First-principles data

crystal	space group	case	theory	remark	result
PbAuY	F-43m	p-type conduction	HSE06 + SOC	-	highest power factor over relaxation time (300 K) 2.1 ×10¹⁰ W/(m K² s); highest power factor over relaxation time (600 K) 7.4 ×10¹⁰ W/(m K² s); highest power factor over relaxation time (900 K) 15 ×10¹⁰ W/(m K² s)
PtPd2ZnO6	Cmmm	-	r2SCAN	-	interband ε2 (3 eV) 9.8; interband ε2 (5 eV) 4.4
Lu3GdS6	P21/m	-	r2SCAN	-	highest phonon frequency 357 cm-1; highest longitudinal phonon frequency at gamma 355 cm-1; mean phonon frequency 187 cm-1; Debye temperature of the mean phonon frequency 358 K; widest phonon gap 16 cm-1; zero point energy 34.7 meV/atom
Al4Ni5Fe	P4/mmm	-	r2SCAN	-	permittivity at 633 nm (ε1) -1.4; permittivity at 633 nm (ε2) 10
Fe3Ge	Pm-3m	-2% uniaxial strain along [111]	SevenNet-0 (machine-learned potential)	-	lowest optical phonon at the zone centre (negative if imaginary) 67.97 cm⁻¹
Pt6Ni3La2Ca	R-3m	-	r2SCAN	-	nearest neighbours (Ni–Pt) 2.54 Å; nearest neighbours (La–Pt) 3.09 Å; nearest neighbours (Ca–Ni) 3.14 Å
ZnCd2Te3	Cc	-	r2SCAN+rVV10	-	formation energy -0.52 eV/atom
Ru5HfSi4	P4/mmm	-	MACE-MPA-0 (machine-learned potential)	-	volume 13.5 Å³/atom
2H-LaBr2	P63/mmc	-	r2SCAN+rVV10	without LO-TO splitting	highest zone-center phonon 199 cm-1
NiRuIrPt	P4mm	-	r2SCAN	-	elastic constant (C11) 566 GPa; elastic constant (C12) 133 GPa; elastic constant (C13) 197 GPa; elastic constant (C33) 401 GPa; elastic constant (C44) 172 GPa; elastic constant (C66) 140 GPa
hexagonal Rb3Bi	P63/mmc	holes	r2SCAN + SOC	The undoped crystal's own electrons and holes change the coefficient by 10 μV/K or more up to 10²⁰ per cm³ at 300 K, up to 10²¹ at 600 K and up to 10²¹ at 900 K, and the second set's often at heavier doping and lower temperature too. Those values, of which some even have their sign reversed, hang on the overlap, and on giving electrons and holes the same relaxation time. r2SCAN can close a real gap. HSE06 gives these bands no gap	highest power factor over relaxation time (300 K) 14 ×10¹⁰ W/(m K² s); highest power factor over relaxation time (600 K) 10 ×10¹⁰ W/(m K² s); highest power factor over relaxation time (900 K) 3.4 ×10¹⁰ W/(m K² s)
GaFe3B	C2/m	-	r2SCAN	-	shear modulus 78.2 GPa; Young's modulus 202 GPa; Poisson ratio 0.29; density 7.47 g/cm³; hydrostatic bulk modulus 163 GPa; universal anisotropy index 0.50
Pt6Co2V	Fmmm	-	r2SCAN	-	electrons per atom (filled shells, V 3d) 3.8; band centre from the Fermi level (filled shells, V 3d) -2.82 eV; electrons per atom (filled shells, Co 3d) 7.6; band centre from the Fermi level (filled shells, Co 3d) -2.83 eV; electrons per atom (filled shells, Pt 5d) 9.0; band centre from the Fermi level (filled shells, Pt 5d) -3.74 eV
Al2CuPtRu2	Cmmm	-	BLYP	-	formation energy -0.49 eV/atom
Pu2MgCs2S6	C2/m	-	r2SCAN+rVV10	-	sizes of spin moments (with spin-orbit coupling, Pu) 3.81 μB; net spin moment (with spin-orbit coupling) 7.72 μB per formula unit
YIn2ScN4	Pmm2	-	HSE06	-	calculated band gap 1.87 eV
anti-CdI2-type Ti2O	-	-	PBEsol	-	lowest optical phonon at the zone centre (negative if imaginary) 163.0 cm⁻¹
PtRhMnSc	F-43m	-	r2SCAN	-	density 10.5 g/cm³
Rh4YCa2Sb3	P-4m2	-	r2SCAN	-	plasma frequency 2.59 eV; rms Fermi velocity 3.62 ×10⁵ m/s; resistivity times mean free path 27.9 ×10⁻¹⁶ Ω m²; lowest plasma frequency 2.45 eV; highest plasma frequency 2.85 eV; resistivity times mean free path along best axis 24.6 ×10⁻¹⁶ Ω m²
rhombohedral BiAgSe2	R-3m	interstitial silver (Ag_i)	HSE06	-	transition level above valence band (+1/0) 0.72 eV; transition level below conduction band (+1/0) 0.00 eV
Hf3Zn3Al	Imm2	-	r2SCAN	-	reflectance (450 nm) 46 %; reflectance (550 nm) 46 %; reflectance (633 nm) 47 %; reflectance (650 nm) 47 %
Sr3YB3O9	R-3	-	r2SCAN	-	electron effective mass 0.58 m_e
Y6SnP2Se3	C2/m	-	r2SCAN	-	electrons per atom (filled shells, Y 4d) 2.0; electrons per atom (filled shells, Sn 5s) 1.3; band centre from the Fermi level (filled shells, Sn 5s) -7.54 eV; electrons per atom (filled shells, Sn 5p) 3.2; band centre from the Fermi level (filled shells, Sn 5p) -1.79 eV; electrons per atom (filled shells, P 3p) 4.0
ZnNi6Mn	P4/mmm	-	r2SCAN	-	density of states within about 0.2 eV of the Fermi level 0.588 states/eV per atom; spin polarisation near the Fermi level -44.04 %; largest spin moment on one atom 3.569 μB
Al3W2Ti4C3	C2/c	-	r2SCAN	-	elastic constant (C44) 144 GPa; elastic constant (C55) 144 GPa; elastic constant (C66) 125 GPa; elastic constant (C15) -0.8 GPa; elastic constant (C25) -0.1 GPa; elastic constant (C35) 1.0 GPa
SnCl4·5H2O	C2/c	-	r2SCAN+rVV10	-	electrons per atom (filled shells, H 1s) 0.4; band centre from the valence band top (filled shells, H 1s) -6.60 eV; electrons per atom (filled shells, Cl 3p) 5.5; band centre from the valence band top (filled shells, Cl 3p) -0.93 eV
AgTcCl5	P-1	-	r2SCAN+rVV10	-	magnetic moment 0.00 μB/atom
CuPN2	I-42d	-	r2SCAN+rVV10	-	Fröhlich coupling α of the electrons 0.51; binding of the electrons' large polaron 52.3 meV; mass of the electrons' large polaron 0.455 mₑ; Fröhlich coupling α of the holes 1.33; binding of the holes' large polaron 138.6 meV
CdZnSrF6	P312	+2% (0001) biaxial strain	r2SCAN	-	strain normal to the (0001) plane -3.275 %
Ba2CaWO6	C2/m	-	r2SCAN	-	highest phonon frequency 830 cm-1; mean phonon frequency 295 cm-1; Debye temperature of the mean phonon frequency 567 K; widest phonon gap 108 cm-1; zero point energy 54.9 meV/atom; isochoric specific heat at 298 K 0.342 J/(g K)
CrSr3Sb2O9	P-3m1	-	r2SCAN+U	-	sizes of spin moments (with spin-orbit coupling, Cr) 2.64 μB; net spin moment (with spin-orbit coupling) 3.46 μB per formula unit
In8Ca3	C2/m	-	r2SCAN	-	interband ε2 (3 eV) 11; interband ε2 (5 eV) 3.4